Calculated properties

TiNbAl6 [Cmmm] by PBEsol+DMFT → electronic specific heat coefficient 6.248 mJ/(mol K²)